At the r2SCAN level, NaYIn4S8 in R3m shows a cell volume (hexagonal axes) of 1015 Å³ and a number of atoms in the cell of 42. According to r2SCAN, Rh2Sn3Pb in Fmm2 has a cell volume (Z = 4) of 487.5 Å³. At the PET-OMat-S (machine-learned potential) level, Tl2H2I3Br in Fmm2 shows a cell volume of 1105 Å³, a number of formula units Z of 4 and a volume per atom of 34.53 Å³. At the PBEsol level, Zr2W3Cr in R-3m shows a cell volume (hexagonal axes) of 310.4 Å³ and a number of formula units Z of 3.